## Ni6GaSe2 in I4mm
DFT (r2SCAN) results
Js: 0.027 T
spin polarization of the density of states at the Fermi level: -13 %

## Ag4CuF7 in C2/m
DFT (r2SCAN) results
Js: 0.15 T
spin polarization of the density of states at the Fermi level: -80 %